Within r²SCAN, BaHfO8P2 in #147 is found to have a vibrational entropy S_vib at T = 50 K of 28 J/(mol K), a vibrational entropy S_vib at T = 100 K of 78 J/(mol K), a vibrational entropy S_vib at T = 200 K of 169 J/(mol K), a vibrational entropy S_vib at T = 298 K of 242 J/(mol K), a vibrational entropy S_vib at T = 600 K of 406 J/(mol K) and a vibrational entropy S_vib at T = 1000 K of 546 J/(mol K). Within r²SCAN, Ag6LaY2 in #191 is found to have an energy above the hull (EAH) of 53 meV per atom, a cohesive energy of 3.52 eV/atom, a total density of states (TDOS) at E_F of 0.75 per eV per atom, a band-structure Sommerfeld coefficient γ_band of 15.84 mJ/(mol K²) and a mass per unit volume of 7.79 g/cc. Within r2SCAN+rVV10, amorphous SiO2-SrO-Na2O (26.8 mol% SrO and 11.7 mol% Na2O, balance SiO2) (remark: a learned potential made the glass) is found to have a vibrational entropy at 300 K of 2.25 k_B per atom and a zero-point energy (ZPE) of 85.0 meV per atom. Mg16IrAl12 in Cm was studied in r²SCAN, where its energy above the hull (EAH) equals 37 meV per atom, its cohesive energy equals 2.76 eV/atom, its total density of states (TDOS) at E_F equals 0.34 per eV per atom, its band-structure Sommerfeld coefficient γ_band equals 23.2 mJ/(mol K²), its mass per unit volume equals 2.70 g/cc and its formation enthalpy with spin-orbit coupling equals -0.078 eV/atom. Within r2SCAN+rVV10, TlV3O6(SeO3)2 in P63 is found to have a vibrational entropy S_vib at T = 50 K of 50 J/(mol K), a vibrational entropy S_vib at T = 100 K of 117 J/(mol K), a vibrational entropy S_vib at T = 200 K of 256 J/(mol K), a vibrational entropy S_vib at T = 298 K of 373 J/(mol K), a vibrational entropy S_vib at T = 600 K of 634 J/(mol K) and a vibrational entropy S_vib at T = 1000 K of 850 J/(mol K). Within r²SCAN, InO3Sc in #161 is found to have a softest optical mode frequency at q = 0 (negative if unstable) of 145.3 cm^-1, a directionally averaged linear coefficient of thermal expansion (CTE) at 300 K of 5.906 10⁻⁶/K, a basal-plane linear expansion coefficient α_⊥ at 300 K of 5.698 10⁻⁶/K, an α_c at 300 K of 6.320 10⁻⁶/K, a macroscopic Grüneisen parameter at 300 K of 1.204 and a C_p at 300 K of 98.30 J/(mol K). Within r²SCAN, CoSn2Y8 in #12 is found to have an energy above the hull (EAH) of 107 meV per atom, a cohesive energy of 4.36 eV/atom, a total density of states (TDOS) at E_F of 0.53 per eV per atom, a band-structure Sommerfeld coefficient γ_band of 13.8 mJ/(mol K²), a mass per unit volume of 5.29 g/cc and a formation enthalpy with spin-orbit coupling of -0.339 eV/atom. Within PET-OMAD-S (machine-learned potential), δ-NiIn in Pm-3m is found to have a directionally averaged linear coefficient of thermal expansion (CTE) at 300 K of 19.48 10⁻⁶/K, a macroscopic Grüneisen parameter at 300 K of 2.739, a C_p at 300 K of 50.50 J/(mol K) and an entropy S at T = 298.15 K of 79.16 J/(mol K). Experiment gives NiSi2 (Fm-3m) a standard entropy of 65.3 J/(mol K) (298 K). Within r2SCAN, harmonic, CaF2-type NiSi2 is found to have an upper bound over lower bound of the lowest forbidden phonon frequency range (DFT-r2SCAN, 1 if there is none) of 1, a zero-point vibrational energy (ZPVE) from the r2SCAN meta-GGA of 52.7 meV per atom and a S_vib(298 K, r2SCAN) of 62.7 J/(mol K). BaCoLa2S5 in #140 was studied in r²SCAN, where its vibrational entropy S_vib at T = 50 K equals 36.9 J/(mol K), its vibrational entropy S_vib at T = 100 K equals 112.5 J/(mol K), its vibrational entropy S_vib at T = 200 K equals 232.2 J/(mol K), its vibrational entropy S_vib at T = 298 K equals 313.2 J/(mol K), its vibrational entropy S_vib at T = 600 K equals 464.4 J/(mol K) and its vibrational entropy S_vib at T = 1000 K equals 577.8 J/(mol K). In the lab, AuSn (P63/mmc) shows a heat capacity of 49.41 J/(mol K) (298 K). NiAs-type AuSn was studied in GGA-PBEsol, where its softest optical mode frequency at q = 0 (negative if unstable) equals 53.64 cm^-1, its directionally averaged linear coefficient of thermal expansion (CTE) at 300 K equals 14.04 10⁻⁶/K, its basal-plane linear expansion coefficient α_⊥ at 300 K equals 16.49 10⁻⁶/K, its α_c at 300 K equals 9.141 10⁻⁶/K, its macroscopic Grüneisen parameter at 300 K equals 2.077 and its C_p at 300 K equals 50.72 J/(mol K). Within r²SCAN, LaPtSi2 in Cmcm is found to have an energy above the hull (EAH) of 0.0 meV per atom, a cohesive energy of 5.84 eV/atom, a total density of states (TDOS) at E_F of 0.33 per eV per atom, a band-structure Sommerfeld coefficient γ_band of 3.12 mJ/(mol K²), a mass per unit volume of 8.23 g/cc and a formation enthalpy with spin-orbit coupling of -1.099 eV/atom. Y3Ga3Al in C2/m was studied in r²SCAN, where its energy above the hull (EAH) equals 7 meV per atom, its cohesive energy equals 4.22 eV/atom, its total density of states (TDOS) at E_F equals 0.39 per eV per atom, its band-structure Sommerfeld coefficient γ_band equals 6.51 mJ/(mol K²) and its mass per unit volume equals 5.34 g/cc. Within r²SCAN, B2Mg2NbRh5 in #127 is found to have an energy above the hull (EAH) of 49 meV per atom, a cohesive energy of 5.51 eV/atom, a total density of states (TDOS) at E_F of 0.35 per eV per atom, a band-structure Sommerfeld coefficient γ_band of 8.2 mJ/(mol K²) and a mass per unit volume of 8.44 g/cc. The (10-10) face of AsRhTi in #189 (5.6-Å-thick slab) was studied in PBEsol+DMFT, where its Sommerfeld coefficient equals 12.318 mJ/(mol K²). Ca2Ni9Y in #166 was studied in r²SCAN, where its energy above the hull (EAH) equals 1 meV per atom, its cohesive energy equals 4.39 eV/atom, its total density of states (TDOS) at E_F equals 0.63 per eV per atom, its band-structure Sommerfeld coefficient γ_band equals 17.9 mJ/(mol K²) and its mass per unit volume equals 6.84 g/cc. Pt7Rh5 in #12 was studied in r²SCAN, where its energy above the hull (EAH) equals 3 meV per atom, its cohesive energy equals 5.61 eV/atom, its total density of states (TDOS) at E_F equals 1.54 per eV per atom, its band-structure Sommerfeld coefficient γ_band equals 43.4 mJ/(mol K²), its mass per unit volume equals 17.67 g/cc and its formation enthalpy with spin-orbit coupling equals -0.030 eV/atom. Br5HgPt in #15 was studied in r2SCAN+rVV10, where its energy above the hull (EAH) equals 24 meV per atom, its cohesive energy equals 2.43 eV/atom, its total density of states (TDOS) at E_F equals 0.06 per eV per atom, its band-structure Sommerfeld coefficient γ_band equals 1.05 mJ/(mol K²), its mass per unit volume equals 6.70 g/cc and its formation enthalpy with spin-orbit coupling equals -0.384 eV/atom. Within r²SCAN, AuC2La2 in #15 is found to have an energy above the hull (EAH) of 29 meV per atom, a cohesive energy of 5.83 eV/atom, a total density of states (TDOS) at E_F of 0.55 per eV per atom, a band-structure Sommerfeld coefficient γ_band of 6.50 mJ/(mol K²), a mass per unit volume of 7.58 g/cc and a formation enthalpy with spin-orbit coupling of -0.519 eV/atom. Ga4Sc3Zn4 in #71 was studied in r²SCAN, where its energy above the hull (EAH) equals 54 meV per atom, its cohesive energy equals 3.14 eV/atom, its total density of states (TDOS) at E_F equals 0.45 per eV per atom, its band-structure Sommerfeld coefficient γ_band equals 11.7 mJ/(mol K²) and its mass per unit volume equals 6.03 g/cc. Ba2PdRh in #11 was studied in r²SCAN, where its energy above the hull (EAH) equals 66 meV per atom, its cohesive energy equals 3.74 eV/atom, its total density of states (TDOS) at E_F equals 0.62 per eV per atom, its band-structure Sommerfeld coefficient γ_band equals 5.84 mJ/(mol K²) and its mass per unit volume equals 6.53 g/cc. Ag2La2Sn in #71 was studied in r²SCAN, where its energy above the hull (EAH) equals 90 meV per atom, its cohesive energy equals 3.86 eV/atom, its total density of states (TDOS) at E_F equals 0.78 per eV per atom, its band-structure Sommerfeld coefficient γ_band equals 9.20 mJ/(mol K²), its mass per unit volume equals 7.60 g/cc and its formation enthalpy with spin-orbit coupling equals -0.491 eV/atom. ErHO2 in #11 was studied in r²SCAN, where its heat capacity at constant volume (50 K) equals 10.8 J/(mol K), its heat capacity at constant volume (100 K) equals 28.8 J/(mol K), its heat capacity at constant volume (200 K) equals 56.0 J/(mol K), its heat capacity at constant volume (298 K) equals 70.4 J/(mol K), its heat capacity at constant volume (600 K) equals 84.8 J/(mol K) and its heat capacity at constant volume (1000 K) equals 90.0 J/(mol K). FeGeTa in #62 was studied in r²SCAN, where its energy above the hull (EAH) equals 0.0 meV per atom, its cohesive energy equals 5.78 eV/atom, its total density of states (TDOS) at E_F equals 0.44 per eV per atom, its band-structure Sommerfeld coefficient γ_band equals 3.09 mJ/(mol K²), its mass per unit volume equals 11.79 g/cc and its formation enthalpy with spin-orbit coupling equals -0.276 eV/atom. Within r²SCAN, Ce3N4Y in #65 is found to have an energy above the hull (EAH) of 16 meV per atom, a cohesive energy of 6.15 eV/atom, a total density of states (TDOS) at E_F of 0.86 per eV per atom, a band-structure Sommerfeld coefficient γ_band of 16.16 mJ/(mol K²) and a mass per unit volume of 7.36 g/cc. Within r²SCAN, FeGaMnW in #216 is found to have an energy above the hull (EAH) of 156 meV per atom, a cohesive energy of 4.65 eV/atom, a total density of states (TDOS) at E_F of 0.27 per eV per atom, a band-structure Sommerfeld coefficient γ_band of 2.56 mJ/(mol K²), a mass per unit volume of 11.4 g/cc and a formation enthalpy with spin-orbit coupling of 0.037 eV/atom. Within r²SCAN, ZrIrPdIn in F-43m is found to have an energy above the hull (EAH) of 51 meV per atom, a cohesive energy of 5.55 eV/atom, a total density of states (TDOS) at E_F of 0.56 per eV per atom, a band-structure Sommerfeld coefficient γ_band of 5.32 mJ/(mol K²), a mass per unit volume of 11.96 g/cc and a formation enthalpy with spin-orbit coupling of -0.715 eV/atom. FeIr2 in #69 was studied in PBEsol+DMFT, where its Sommerfeld coefficient equals 17.511 mJ/(mol K²). Within r²SCAN, Cr6ErGe6 in #38 is found to have an energy above the hull (EAH) of 6 meV per atom, a total density of states (TDOS) at E_F of 0.31 per eV per atom, a band-structure Sommerfeld coefficient γ_band of 9.5 mJ/(mol K²), a mass per unit volume of 7.47 g/cc and a net magnetic moment excluding 4f moments of 0.00 μB per formula unit. Within r²SCAN, AgO6PtSb in #163 is found to have a heat capacity at constant volume (50 K) of 29.7 J/(mol K), a heat capacity at constant volume (100 K) of 71.1 J/(mol K), a heat capacity at constant volume (200 K) of 134.1 J/(mol K), a heat capacity at constant volume (298 K) of 170.1 J/(mol K), a heat capacity at constant volume (600 K) of 207.9 J/(mol K) and a heat capacity at constant volume (1000 K) of 217.8 J/(mol K). In experiments on CMo2 (phase not stated), the heat capacity is 14.1 cal/(mol K) (298 K). orthorhombic CMo2 was studied in r²SCAN, where its heat capacity at constant volume (50 K) equals 9.6 J/(mol K), its heat capacity at constant volume (100 K) equals 29.7 J/(mol K), its heat capacity at constant volume (200 K) equals 48.6 J/(mol K), its heat capacity at constant volume (298 K) equals 58.8 J/(mol K), its heat capacity at constant volume (600 K) equals 69.6 J/(mol K) and its heat capacity at constant volume (1000 K) equals 72.9 J/(mol K). B2DyFe3 in #191 (+6.75% [11-20]/[0001] shear strain) was studied in PBEsol+DMFT, where its Sommerfeld coefficient equals 27.966 mJ/(mol K²).